First-principles data

Crystal & Space group & System & Functional & Result & measured \\
\hline
IrRhZnGa & F$\bar{4}$3m & (110)-plane biaxial strain: -1.5% & DFT (PBEsol) & electronic density of states near the Fermi level (within about 0.2 eV) 0.243 states/eV per atom; ⟨v$_{F}$⟩ 9.096 10⁵ m/s; strain energy 8.010 meV/atom; mean in-plane stress σ$_{∥}$ (positive = tensile) -6.663 GPa & - \\
LiZnGe & P63/mmc & - & OFR2 & electronic density of states near the Fermi level (within about 0.2 eV) 0.217 states/eV per atom & - \\
ZrPd2In & P4/mmm & - & HSE06 hybrid DFT & electronic density of states near the Fermi level (within about 0.2 eV) 0.414 states/eV per atom; ⟨v$_{F}$⟩ 4.694 10⁵ m/s & - \\
MgNi2Zn3 & P6/mmm & on the lattice of MgPd2Zn3 & r2SCAN meta-GGA & electronic density of states near the Fermi level (within about 0.2 eV) 0.431 states/eV per atom; max. atomic spin moment m$_{s}$ 0.000 μ_B & - \\
Ba2CaRuS6 & I4/m & - & DFT (PBEsol) & electronic density of states near the Fermi level (within about 0.2 eV) 0.471 states/eV per atom; polycrystalline shear modulus in the Voigt-Reuss-Hill approximation 23.02 GPa; Young's modulus E in the Hill approximation 61.85 GPa; elastic stiffness constant C$_{11}$ 127.8 GPa; elastic stiffness constant C$_{12}$ 64.63 GPa; elastic stiffness constant C$_{13}$ 26.38 GPa & - \\
Sn$_{2}$S$_{2}$SeTe & Cm & - & rev-vdW-DF2 & electronic density of states near the Fermi level (within about 0.2 eV) 0.190 states/eV per atom & - \\
TiAgCu$_{2}$ & I4/mmm & in the TiRhCu$_{2}$ lattice & PBEsol+SOC & electronic density of states near the Fermi level (within about 0.2 eV) 0.828 states/eV per atom; ⟨v$_{F}$⟩ 2.493 10⁵ m/s & - \\
YTi$_{2}$InC & P4/mmm & - & HISS+SOC & electronic density of states near the Fermi level (within about 0.2 eV) 0.547 states/eV per atom & - \\
L10 NiFe & P4/mmm & [100] axis strained uniaxially by -3% & TPSS & electronic density of states near the Fermi level (within about 0.2 eV) 0.611 states/eV per atom; ⟨v$_{F}$⟩ 4.723 10⁵ m/s; near-E$_{F}$ spin polarization -32.04 %; max. atomic spin moment m$_{s}$ 2.571 μ_B; σ (uniaxial, tension positive) -10.52 GPa & unstrained Fe0.5Ni0.5 (alloy, Fm-3m): ordered moment = 2.54 μB (single crystal, for Fe, 300 K, disordered, neutron scattering) \\
TiAg$_{3}$Te$_{4}$ & P$\bar{4}$3m & - & mBEEF & electronic density of states near the Fermi level (within about 0.2 eV) 0.834 states/eV per atom & - \\
Co$_{3}$PtAl$_{4}$ & Pmmm & - & DFT (PBEsol) & electronic density of states near the Fermi level (within about 0.2 eV) 0.417 states/eV per atom; polycrystalline shear modulus in the Voigt-Reuss-Hill approximation 102.6 GPa; Young's modulus E in the Hill approximation 261.8 GPa; polycrystalline Poisson's ratio ν (Hill average) 0.276; isotropic aggregate V$_{P}$ 6.343 km/s; transverse sound velocity v$_{t}$ of the polycrystalline aggregate 3.529 km/s & - \\
Ag$_{2}$CuIn & Pmmm & - & DFT (PBEsol) & electronic density of states near the Fermi level (within about 0.2 eV) 0.287 states/eV per atom; ⟨v$_{F}$⟩ 11.54 10⁵ m/s; polycrystalline shear modulus in the Voigt-Reuss-Hill approximation 28.95 GPa; Young's modulus E in the Hill approximation 79.97 GPa; free-carrier plasma energy averaged over all directions 8.428 eV; orientation-averaged ρλ product 8.882 10⁻¹⁶ Ω m² & - \\